Computed values

GLLB-SC gives TaNaN2 (R-3m, no. 166) a hole effective mass (harmonic mean over directions) of 0.403 m_e. DFT-PBE predicts that zinc-blende CdS (F-43m) (at 2 GPa) has a hole effective mass (harmonic mean over directions) of 0.289 m_e, a modulus of rigidity (Hill average) of 16.14 GPa, a Hill-averaged Young's modulus of 44.57 GPa, a c11 of 73.97 GPa and a c12 of 56.63 GPa. In experiments on CdS (P63mc) at ambient pressure, the Young's modulus is 45 GPa. In experiments on CdS (hexagonal, P63mc) at ambient pressure, the shear modulus is 15 GPa (polycrystal, 293 K). In experiments on CdS (wurtzite, zincblende) at ambient pressure, the hole mass is 0.8 m_e (300 K). DFT-r2SCAN gives ScKO2 (I41/amd, no. 141) (remark: doubtful) a hole effective mass (harmonic mean over directions) of 2.096 m_e. DFT-r2SCAN gives Zn2HgS2Te (P3m1, no. 156) a hole effective mass (harmonic mean over directions) of 0.195 m_e. PBE+D3 gives Zn3MgS4 (Cm, no. 8) a hole effective mass (harmonic mean over directions) of 0.503 m_e. DFT-PBE predicts that Be3Hg2ZnTe6 (P3m1) has a hole effective mass (harmonic mean over directions) of 0.237 m_e. rev-vdW-DF2 predicts that a sheet of BN (Fmm2, no. 42) (2-layer) has a hole effective mass (harmonic mean over directions) of 0.677 m_e. DFT-PBEsol gives GaB2N2P (I-4m2) (+3.6% biaxial strain in the (001) plane, other dimensions held) a hole effective mass (harmonic mean over directions) of 0.353 m_e, an E(ε) − E(0) of 34.52 meV/atom and an average in-plane normal stress (+ tensile, − compressive) of 15.07 GPa. DFT-r2SCAN gives elpasolite Cs2NaYF6 (Fm-3m) (remark: doubtful) a hole effective mass (harmonic mean over directions) of 8.249 m_e. WC gives 3C-SiC a hole effective mass (harmonic mean over directions) of 0.499 m_e. Experimentally, SiC (F-43m) has a hole mass of 0.45 m_e (3C). WC gives strontiofluorite (SrF2) ((110)-plane biaxial strain: +1.5%, cell clamped out of plane) (remark: doubtful) a hole effective mass (harmonic mean over directions) of 2.186 m_e. DFT-r2SCAN predicts that BaCO3 (R3m) (+4.5% uniaxial strain along [0001], other dimensions held) (remark: doubtful) has a hole effective mass (harmonic mean over directions) of 2.599 m_e. GLLB-SC predicts that HfZrSn2S4Se4 (P3m1) (1 + 1 superlattice) has a hole effective mass (harmonic mean over directions) of 0.658 m_e. DFT-PBEsol predicts that ZnSe (+2% [001] uniaxial strain) has a hole effective mass (harmonic mean over directions) of 0.213 m_e, an E(ε) − E(0) of 1.330 meV/atom and a uniaxial stress (+ tensile, − compressive) of 1.025 GPa. In experiments on unstrained ZnSe (zincblende, F-43m), the hole mass is 0.6 m_e. optB88-vdW predicts that GeSi11 (Cm, no. 8) has a hole effective mass (harmonic mean over directions) of 0.208 m_e. DFT-PBE predicts that ZnTe (+1% [111] uniaxial strain) has a hole effective mass (harmonic mean over directions) of 0.194 m_e. Measurements on unstrained ZnTe (F-43m) find a hole mass of 0.6 m_e (300 K).